Simulation summary

When B2 lithium auride is calculated with PBEsol, the unit cell volume is 29.41 Å³ and the number of atoms in the cell is 2.
We ran r2SCAN on ordered Hf0.625Ti0.375C (space group C2/m) and found that its volume of the unit cell (32 atoms) is 393.8 Å³.
When TiMo3S8 (space group Imm2) is calculated with GFN1-xTB (tight binding) (remark: doubtful: it relaxed to a cell whose proportions differ from the given one's by over 8%), the unit cell volume (Z = 2) is 426.9 Å³ and the volume per atom is 17.79 Å³.
When TaPt2Ag (space group P4/mmm) is calculated with mBEEF, the cell volume V is 63.50 Å³, the number of formula units Z is 1 and the volume per atom is 15.88 Å³.
When rock-salt NaF (space group Fm-3m) is calculated with r²SCANh, the unit cell volume (Z = 4) is 96.24 Å³.
When Mg4GeSiO8 (space group P3m1) is calculated with r2SCAN, the unit cell volume (14 atoms) is 149.9 Å³.
We ran PBEsol on Al2SbBi (space group I-42d) and found that its unit cell volume is 489.7 Å³ and its number of formula units Z is 4.
When Ag3In (space group C2/m) is calculated with PBE, the unit-cell volume is 310.9 Å³, the number of atoms in the cell is 16 and the volume per atom is 19.43 Å³.